Calculated properties

[BEEF-vdW] AuAgBr6 (space group #148): lowest optical phonon at the zone centre (negative if imaginary) = 43.20 cm⁻¹
[MACE-MPA-0 (machine-learned potential)] Cu2TiS2Te (space group Imm2): lowest optical phonon at the zone centre (negative if imaginary) = 47.49 cm⁻¹
[DFT (PBEsol)] YSc2InN4 (space group #65), +1% biaxial strain in the (001) plane, other dimensions held: lowest optical phonon at the zone centre (negative if imaginary) = 97.05 cm⁻¹
[PET-MAD-S 1.6 (machine-learned potential)] In3Ga2P5 (space group #44): lowest optical phonon at the zone centre (negative if imaginary) = 60.94 cm⁻¹, mean lattice thermal conductivity at 300 K = 35.32 W/(m K), mean lattice thermal conductivity at 300 K with a single isotope of each element = 36.02 W/(m K)
[PET-OMat-S (machine-learned potential)] MnWB4 (space group #71): lowest optical phonon at the zone centre (negative if imaginary) = 86.85 cm⁻¹
[CHGNet 0.3.0 (machine-learned potential)] D019 WCo3 (space group P63/mmc), -1.5% biaxial strain in the (10-10) plane: lowest optical phonon at the zone centre (negative if imaginary) = 79.22 cm⁻¹
[r2SCAN meta-GGA] B5P3Sb2 (space group #160): lowest optical phonon at the zone centre (negative if imaginary) = 83.55 cm⁻¹
[MACE-MPA-0 (machine-learned potential)] ZrNi3B (space group #221): lowest optical phonon at the zone centre (negative if imaginary) = -131.6 cm⁻¹